DFT results

r2SCAN+rVV10 predicts that NaLa6OsI12 (space group R-3, No. 148) (at 300 K) has a frequency below which heat is carried (50%) of 16 cm-1 and a frequency below which heat is carried (90%) of 63 cm-1.